Task: estimate the r2SCAN+rVV10 result for TiGe in Cmcm.
Answer: area-weighted mean surface energy from the Wulff construction 1.40 J m-2, percentage area of the main crystallographic form in the equilibrium habit 76 %, equilibrium crystal shape (ECS) flatness 1.009, Wulff shape elongation 1.16, equilibrium morphology sphericity 0.87 and E$_{f}$ of a 5 nm nanoparticle -0.463 eV per atom